| compound | symmetry | system | method | DFT-RPBE total energy minus that of the lower structure reported for this attempt [meV/atom] |
|---|---|---|---|---|
| cotunnite HfO2 | No. 62 | compare: structure | RPBE against the same structure | 167 |
| 1T-MnO2 | P-3m1 | compare: structure | RPBE against the same structure | -24 |
| Ti2WAl | No. 225 | compare: structure | RPBE against the same structure | 32 |